formula & space group & method & average 4f hybridisation strength Δ in the 3 eV window just below E$_F$ [meV] \\
\hline
AlCe$_2$B$_9$ & Cmmm & DFT (PBEsol) & 89 \\